First-principles data

Within r2SCAN+U, Co2P2O7 (space group P21/c) is found to have a S_vib(50 K) of 12 J/(mol K), a S_vib(100 K) of 46 J/(mol K), a S_vib(200 K) of 120 J/(mol K), a S_vib(298 K) of 185 J/(mol K), a S_vib(600 K) of 332 J/(mol K) and a S_vib(1000 K) of 460 J/(mol K). ErPt2Si2 (space group P4/nmm) was studied in DFT (r2SCAN), where its S_vib(50 K) equals 25.0 J/(mol K), its S_vib(100 K) equals 66.5 J/(mol K), its S_vib(200 K) equals 129.0 J/(mol K), its S_vib(298 K) equals 173.0 J/(mol K), its S_vib(600 K) equals 256.0 J/(mol K) and its S_vib(1000 K) equals 318.5 J/(mol K). Within DFT (r2SCAN), lanthanum iridium germanide (LaIrGe) (space group I4₁md) is found to have a S_vib(50 K) of 21.6 J/(mol K), a S_vib(100 K) of 54.0 J/(mol K), a S_vib(200 K) of 98.7 J/(mol K), a S_vib(298 K) of 126.9 J/(mol K), a S_vib(600 K) of 178.2 J/(mol K) and a S_vib(1000 K) of 216.3 J/(mol K). Ga₂GeSe (space group I4̄2d) was studied in DFT (r2SCAN), where its S_vib(50 K) equals 17.2 J/(mol K), its S_vib(100 K) equals 50.4 J/(mol K), its S_vib(200 K) equals 104.0 J/(mol K), its S_vib(298 K) equals 140.4 J/(mol K), its S_vib(600 K) equals 207.6 J/(mol K) and its S_vib(1000 K) equals 258.0 J/(mol K). Ca₂BrClF₂ (space group P4mm) was studied in r2SCAN+rVV10, where its S_vib(50 K) equals 13.2 J/(mol K), its S_vib(100 K) equals 51.0 J/(mol K), its S_vib(200 K) equals 122.4 J/(mol K), its S_vib(298 K) equals 174.6 J/(mol K), its S_vib(600 K) equals 273.6 J/(mol K) and its S_vib(1000 K) equals 349.2 J/(mol K). Within r2SCAN+rVV10, ordered Cs₀.₅Rb₁.₅Se (space group Pmc2₁) is found to have a S_vib(50 K) of 39.6 J/(mol K), a S_vib(100 K) of 81.6 J/(mol K), a S_vib(200 K) of 130.5 J/(mol K), a S_vib(298 K) of 159.9 J/(mol K), a S_vib(600 K) of 211.8 J/(mol K) and a S_vib(1000 K) of 249.9 J/(mol K). Within DFT (r2SCAN), barium lanthanum gallium oxide (BaLaGaO₄) (space group P2₁2₁2₁) is found to have a S_vib(50 K) of 16.8 J/(mol K), a S_vib(100 K) of 56.0 J/(mol K), a S_vib(200 K) of 127.4 J/(mol K), a S_vib(298 K) of 181.3 J/(mol K), a S_vib(600 K) of 291.9 J/(mol K) and a S_vib(1000 K) of 378.0 J/(mol K). Ag2F3 (space group C2/c) was studied in DFT (r2SCAN), where its S_vib(50 K) equals 35.5 J/(mol K), its S_vib(100 K) equals 78.5 J/(mol K), its S_vib(200 K) equals 142.0 J/(mol K), its S_vib(298 K) equals 186.0 J/(mol K), its S_vib(600 K) equals 269.5 J/(mol K) and its S_vib(1000 K) equals 332.5 J/(mol K). Within DFT (r2SCAN), copper zinc fluoride (Cu₃ZnF₈) (space group P1) is found to have a S_vib(50 K) of 35 J/(mol K), a S_vib(100 K) of 103 J/(mol K), a S_vib(200 K) of 228 J/(mol K), a S_vib(298 K) of 323 J/(mol K), a S_vib(600 K) of 515 J/(mol K) and a S_vib(1000 K) of 664 J/(mol K). Within DFT (r2SCAN), sodium titanium phosphate (NaTi₂(PO₄)₃) (space group R3̄c) is found to have a S_vib(50 K) of 18 J/(mol K), a S_vib(100 K) of 72 J/(mol K), a S_vib(200 K) of 191 J/(mol K), a S_vib(298 K) of 295 J/(mol K), a S_vib(600 K) of 536 J/(mol K) and a S_vib(1000 K) of 743 J/(mol K). Within DFT (r2SCAN), Ba₂Y₂CuPtO₈ (space group Pnma) is found to have a S_vib(50 K) of 25 J/(mol K), a S_vib(100 K) of 91 J/(mol K), a S_vib(200 K) of 224 J/(mol K), a S_vib(298 K) of 332 J/(mol K), a S_vib(600 K) of 552 J/(mol K) and a S_vib(1000 K) of 724 J/(mol K). SrPdCd₂ intermetallic (space group Cmcm) was studied in DFT (r2SCAN), where its S_vib(50 K) equals 33.2 J/(mol K), its S_vib(100 K) equals 83.2 J/(mol K), its S_vib(200 K) equals 146.4 J/(mol K), its S_vib(298 K) equals 184.8 J/(mol K), its S_vib(600 K) equals 254.0 J/(mol K) and its S_vib(1000 K) equals 304.8 J/(mol K). Within DFT (r2SCAN), lanthanum tantalate (LaTaO₄) (space group C2/c) is found to have a S_vib(50 K) of 10.2 J/(mol K), a S_vib(100 K) of 35.4 J/(mol K), a S_vib(200 K) of 87.0 J/(mol K), a S_vib(298 K) of 129.0 J/(mol K), a S_vib(600 K) of 219.6 J/(mol K) and a S_vib(1000 K) of 292.8 J/(mol K). Sr₂BN₂I (space group P2₁/m) was studied in DFT (r2SCAN), where its S_vib(50 K) equals 29.4 J/(mol K), its S_vib(100 K) equals 72.0 J/(mol K), its S_vib(200 K) equals 135.0 J/(mol K), its S_vib(298 K) equals 179.4 J/(mol K), its S_vib(600 K) equals 268.8 J/(mol K) and its S_vib(1000 K) equals 340.2 J/(mol K). gasparite-(La) (lanthanum arsenate) (LaAsO4) was studied in DFT (r2SCAN), where its S_vib(50 K) equals 10.2 J/(mol K), its S_vib(100 K) equals 36.6 J/(mol K), its S_vib(200 K) equals 87.6 J/(mol K), its S_vib(298 K) equals 128.4 J/(mol K), its S_vib(600 K) equals 216.6 J/(mol K) and its S_vib(1000 K) equals 288.6 J/(mol K). Within r2SCAN+rVV10, double perovskite cesium sodium indium chloride (Cs2NaInCl6) is found to have a S_vib(50 K) of 78 J/(mol K), a S_vib(100 K) of 184 J/(mol K), a S_vib(200 K) of 329 J/(mol K), a S_vib(298 K) of 422 J/(mol K), a S_vib(600 K) of 593 J/(mol K) and a S_vib(1000 K) of 719 J/(mol K). Within r2SCAN+rVV10, Na₈As₂Se (space group C2/m) is found to have a S_vib(50 K) of 57 J/(mol K), a S_vib(100 K) of 162 J/(mol K), a S_vib(200 K) of 319 J/(mol K), a S_vib(298 K) of 422 J/(mol K), a S_vib(600 K) of 609 J/(mol K) and a S_vib(1000 K) of 749 J/(mol K). Within DFT (r2SCAN), Na₂TiOS₂ (space group P2₁/c) is found to have a S_vib(50 K) of 15.0 J/(mol K), a S_vib(100 K) of 54.0 J/(mol K), a S_vib(200 K) of 121.2 J/(mol K), a S_vib(298 K) of 170.4 J/(mol K), a S_vib(600 K) of 267.0 J/(mol K) and a S_vib(1000 K) of 341.4 J/(mol K). bismuth tantalum oxide (BiTa₇O₁₉) (space group P6̄c2) was studied in DFT (r2SCAN), where its S_vib(50 K) equals 54 J/(mol K), its S_vib(100 K) equals 157 J/(mol K), its S_vib(200 K) equals 373 J/(mol K), its S_vib(298 K) equals 554 J/(mol K), its S_vib(600 K) equals 953 J/(mol K) and its S_vib(1000 K) equals 1280 J/(mol K). Ba₂BiCmO₆ (space group P2₁/c) was studied in DFT (r2SCAN), where its S_vib(50 K) equals 0.42 k_B per atom, its S_vib(100 K) equals 1.21 k_B per atom, its S_vib(200 K) equals 2.54 k_B per atom, its S_vib(298 K) equals 3.51 k_B per atom, its S_vib(600 K) equals 5.45 k_B per atom and its S_vib(1000 K) equals 6.94 k_B per atom. zinc cobalt oxide (ZnCoO₃) (space group C2/c) was studied in r2SCAN+U, where its S_vib(50 K) equals 4.5 J/(mol K), its S_vib(100 K) equals 19.0 J/(mol K), its S_vib(200 K) equals 52.5 J/(mol K), its S_vib(298 K) equals 84.5 J/(mol K), its S_vib(600 K) equals 157.0 J/(mol K) and its S_vib(1000 K) equals 217.0 J/(mol K). Within r2SCAN+rVV10, Hg3BeTe4 (space group I-42m) is found to have a S_vib(50 K) of 96.8 J/(mol K), a S_vib(100 K) of 186.4 J/(mol K), a S_vib(200 K) of 301.6 J/(mol K), a S_vib(298 K) of 376.0 J/(mol K), a S_vib(600 K) of 511.2 J/(mol K) and a S_vib(1000 K) of 612.0 J/(mol K). Within r2SCAN+rVV10, C₂H₆MnO₆P₂ (space group P1̄) is found to have a S_vib(50 K) of 14 J/(mol K), a S_vib(100 K) of 53 J/(mol K), a S_vib(200 K) of 133 J/(mol K), a S_vib(298 K) of 202 J/(mol K), a S_vib(600 K) of 376 J/(mol K) and a S_vib(1000 K) of 542 J/(mol K). Within r2SCAN+U, CaV₂(PO₄)₃ (space group C2) is found to have a S_vib(50 K) of 18 J/(mol K), a S_vib(100 K) of 68 J/(mol K), a S_vib(200 K) of 185 J/(mol K), a S_vib(298 K) of 290 J/(mol K), a S_vib(600 K) of 533 J/(mol K) and a S_vib(1000 K) of 742 J/(mol K). Within DFT (r2SCAN), dysprosium hexacyanocobaltate (DyCo(CN)₆) (space group P6₃/mmc) is found to have a S_vib(50 K) of 28 J/(mol K), a S_vib(100 K) of 84 J/(mol K), a S_vib(200 K) of 190 J/(mol K), a S_vib(298 K) of 277 J/(mol K), a S_vib(600 K) of 463 J/(mol K) and a S_vib(1000 K) of 617 J/(mol K). Within r2SCAN+U, NiAu2GaO6 (space group C2/c) is found to have a S_vib(50 K) of 12 J/(mol K), a S_vib(100 K) of 48 J/(mol K), a S_vib(200 K) of 125 J/(mol K), a S_vib(298 K) of 192 J/(mol K), a S_vib(600 K) of 340 J/(mol K) and a S_vib(1000 K) of 460 J/(mol K). palladium gold oxide (PdAu₂O₄) (space group P4/ncc) was studied in DFT (r2SCAN), where its S_vib(50 K) equals 12.6 J/(mol K), its S_vib(100 K) equals 43.4 J/(mol K), its S_vib(200 K) equals 102.9 J/(mol K), its S_vib(298 K) equals 151.9 J/(mol K), its S_vib(600 K) equals 256.9 J/(mol K) and its S_vib(1000 K) equals 342.3 J/(mol K). ordered Mg₀.₅Hg₀.₂₅Zn₀.₂₅S (space group I4̄2m) was studied in DFT (r2SCAN), where its S_vib(50 K) equals 8.8 J/(mol K), its S_vib(100 K) equals 21.6 J/(mol K), its S_vib(200 K) equals 44.4 J/(mol K), its S_vib(298 K) equals 61.4 J/(mol K), its S_vib(600 K) equals 94.4 J/(mol K) and its S_vib(1000 K) equals 119.4 J/(mol K). barium indium arsenide (Ba₃In₂As₄) (space group C2/m) was studied in r2SCAN+rVV10, where its S_vib(50 K) equals 70.2 J/(mol K), its S_vib(100 K) equals 173.7 J/(mol K), its S_vib(200 K) equals 311.4 J/(mol K), its S_vib(298 K) equals 396.9 J/(mol K), its S_vib(600 K) equals 551.7 J/(mol K) and its S_vib(1000 K) equals 666.0 J/(mol K). Within DFT (r2SCAN), hauerite (manganese disulfide) (MnS2) (space group Pa3̄) is found to have a S_vib(50 K) of 6.3 J/(mol K), a S_vib(100 K) of 24.9 J/(mol K), a S_vib(200 K) of 60.3 J/(mol K), a S_vib(298 K) of 86.1 J/(mol K), a S_vib(600 K) of 135.3 J/(mol K) and a S_vib(1000 K) of 173.1 J/(mol K). Measurements on it find a standard entropy of 99.9 J/(mol K) (hauserite, 298.15 K). RuPS (space group P2₁/c) was studied in DFT (r2SCAN), where its S_vib(50 K) equals 1.2 J/(mol K), its S_vib(100 K) equals 9.3 J/(mol K), its S_vib(200 K) equals 34.2 J/(mol K), its S_vib(298 K) equals 56.7 J/(mol K), its S_vib(600 K) equals 103.8 J/(mol K) and its S_vib(1000 K) equals 140.7 J/(mol K). manganese gallium tantalum oxide (MnGaTaO₆) (space group P4₂nm) was studied in r2SCAN+U, where its S_vib(50 K) equals 6.3 J/(mol K), its S_vib(100 K) equals 29.7 J/(mol K), its S_vib(200 K) equals 90.9 J/(mol K), its S_vib(298 K) equals 148.5 J/(mol K), its S_vib(600 K) equals 279.9 J/(mol K) and its S_vib(1000 K) equals 387.9 J/(mol K).